We ran DFT (PBEsol) on Pt4In (space group Imma) and found that its unit cell volume (20 atoms) is 320.7 Å³.